Crystal  Space group  Theory  E_hull [meV atom⁻¹]  Cohesive energy [eV per atom]  Electronic DOS g(EF) [per eV per atom]  Band-structure Sommerfeld coefficient γ_band [mJ/(mol K²)]  Crystal density [g cm⁻³]
ZnRu2Si  Cmcm  r²SCAN  31  5.06  0.41  3.88  9.17